At the PBEsol level, a neutral Mg-on-La antisite (site 1 of 5) in MgLa12Al3 (space group P4/mmm) (32-atom cell, from the pure elements) shows a formation energy of -0.12 eV.
According to BLYP, pseudolyonsite (Cu3V2O8) (remark: not the ground state; doubtful: the moment doesn't fit the electron count, so bands are partly filled on this k-mesh) has a maximum site-projected spin moment of 0.488 Bohr magnetons.
At the r2SCAN level, Sr2RhAuIn4 (space group #38) shows an electric field gradient V_zz at Rh of 5.00 ×10²¹ V/m².
According to r2SCAN + SOC, NbCl4 (space group #12) (remark: The undoped crystal's own electrons and holes change the coefficient by 10 μV/K or more up to 10¹⁹ per cm³ at 900 K, and the second set's often at heavier doping and lower temperature too. Those values, of which some even have their sign reversed, hang on the gap, and on giving electrons and holes the same relaxation time. r2SCAN usually makes a gap too narrow. HSE06 gives these bands a gap of 2.02 eV; The holes are so heavy that they may hop rather than move in bands, which the calculation assumes) has an electrical conductivity per relaxation time σ/τ of the undoped material in its most conductive direction at 900 K of 0.0072 ×10¹⁸ per Ω m s, an undoped electrical conductivity over relaxation time along the second principal axis at 900 K of 0.0048 ×10¹⁸ per Ω m s and a smallest principal value of intrinsic σ/τ at 900 K of 0.0025 ×10¹⁸ per Ω m s.
According to r2SCAN, SrLa3 (space group #123) has a resistivity × MFP, worst axis of 44.9 ×10⁻¹⁶ Ω m².
According to r2SCAN+rVV10, KPdAsS4 (space group #140) has an energy above the hull (EAH) of 29 meV/atom, an E_coh of 3.53 eV per atom and a crystal density of 3.09 g/cc.
According to HSE06, Rb2SnO3 (space group #63) has a calculated band-gap energy of 3.93 eV.
According to r2SCAN, Mg2Au3Al2 (space group #12) has a stiffness matrix element C44 of 15.0 GPa, a stiffness matrix element C55 of 14.0 GPa, a stiffness matrix element C66 of 33.3 GPa, a stiffness matrix element C15 of 9.2 GPa, a stiffness matrix element C25 of -8.3 GPa and a stiffness matrix element C35 of -0.1 GPa.
According to r2SCAN+rVV10 with HSE06 band edges, the rhombohedral AgInO2(01-12)/TiO2(100) [P42/mnm] heterointerface has a VBO (film relative to the substrate) of 1.10 eV and a CBO (film relative to the substrate) of -0.66 eV.
At the r2SCAN with HSE06 band edges level, a native O interstitial (O_i) in Ba2Bi2O7 (space group #74) (in equilibrium with the phases into which the crystal would decompose) shows an E_form (E_F at midgap) of 0.46 eV.
At the r2SCAN level, Ba2NdRuO6 (space group C2/m) shows a minimum Ru–O interatomic distance of 1.96 angstrom, a minimum Nd–O interatomic distance of 2.32 angstrom and a minimum Ba–O interatomic distance of 2.78 angstrom.
At the r2SCAN with the gap of G₀W₀@r2SCAN, with independent particles level, LiZr3TaN6 (space group #5) (gap: G0W0, wavelength: 248, period: 100, width: 30, height: 150) shows a film n at 248 nm of 2.75 and an optical constant k of the film at 248 nm of 1.67.
According to r2SCAN+rVV10, Y2As (space group #63) has a CIE 1976 lightness of 68, an a* (CIELAB colour) of 3, a b* value of 11 and a C*_ab of 11.
At the r2SCAN level, HfTiInC (space group P-3m1) shows a calculated electronic band gap E_g with SOC included of 0.00 eV.
At the HSE06 level, SrTa6O16 (space group #38) shows a calculated direct gap E_g^dir of 4.54 eV and a calculated electronic band gap E_g with SOC included of 3.87 eV.
According to r2SCAN, Ba5AgZn4 (space group #123) has an E_form of -0.17 eV per atom.
At the r2SCAN level, Sr10Nb5O14N5 (space group #12) shows a N(E_F) of 0.057 per eV per atom.
According to r2SCAN with HSE06 band edges, a Zn interstitial defect (Zn_i) in WO3 (space group #14) (in the growth that favours it most) (remark: further charges may be stable) has a formation energy in the +2 charge state with the Fermi level at the valence band maximum of -4.76 eV, a formation energy in the +1 charge state with the Fermi level at the valence band maximum of -1.74 eV and a formation energy in the 0 charge state with the Fermi level at the valence band maximum of 1.33 eV.
According to PBEsol, Ta2W3Co4 (space group #164) has an average volume per atom of 13.9 Å3/atom.
According to r2SCAN, V3Cr3Ge2 (space group #155) has a calculated band-gap energy of 0.00 eV.
According to PBEsol, an atomically thin sheet of ordered As2S1.5Te1.5 (remark: doubtful) has a VBM depth below vacuum of 5.88 eV.
At the r2SCAN + SOC level, ottemannite Sn2S3 (space group Pnma) shows a valence-band spin-splitting energy of 0.00 meV, a k-linear spin-splitting coefficient of the valence band of 0.00 eV Å, a conduction-band spin splitting of 0.00 meV and a conduction-band spin-splitting coefficient α of 0.00 eV Å.
At the r2SCAN level, Au5Sb (space group #189) shows a CIE 1976 lightness of 87, an a* (CIELAB colour) of 1, a b* value of 8 and a C*_ab of 8.
At the r2SCAN+rVV10 level, bilayer Li3TeO3(OH) (remark: this method failed a lab check: normal stiffness) shows a normal stiffness per unit area of 63.0 GPa/nm.